Calculated properties

Ba2(CN2)BrCl in Cm by r2SCAN+rVV10 → electron density of states mass 0.56 m_e, effective density of conduction states at 300 K 1.1e+19 per cm³, distance to the next conduction band 0.51 eV, hole mass 11 m_e, hole density of states mass 21 m_e, effective density of valence states at 300 K 2.4e+21 per cm³